First-principles data

r²SCAN+rVV10 run on Fm-3m PbS(100) on Fm-3m SrS(100) finished: separation work = 0.930 J/m2, d_min (film–substrate) = 2.97 Å, interface dipole Δ = 1.11 eV